ScPt<sub>2</sub>Ga in I-4m2, #119 by BEEF-vdW -> volume of the unit cell (Z = 2) 132.6 Å³